Computed values

## rhombohedral AuO2Zn (R-3m)
DFT (r2SCAN) results
3d-projected electron count per Zn site in the occupied bands: 9.9
band center ε_3d − E_F of occupied Zn states: -4.97 eV
5d-projected electron count per Au site in the occupied bands: 9.2
band center ε_5d − E_F of occupied Au states: -3.91 eV
2p-projected electron count per O site in the occupied bands: 5.1
band center ε_2p − E_F of occupied O states: -3.46 eV

## zircon-structured ZrSiO4(100) with a Ni(111) overlayer
r2SCAN+rVV10 results
remark: this method failed a lab check: a work of adhesion's change between two substrates
reversible work per unit area to separate the interface into two free surfaces: 1.09 J/m²
work of adhesion W_ad (at most 2γ_metal): 1.09 J/m²
equilibrium contact angle: 124 °

## AlN, N monovacancy adjacent to Al-site Hf
PBE0 results
ε(+2/+3) − E_v: 0.83 eV
ε(+1/+2) − E_v: 3.20 eV
ε(0/+1) − E_v: 3.72 eV
ε(-1/0) − E_v: 4.67 eV
ε(-2/-1) − E_v: 5.23 eV

## tetragonal F6NaTlZn2 (P4/mmm)
DFT (r2SCAN) results
computed direct band gap: 4.86 eV
computed E_g (with SOC): 4.37 eV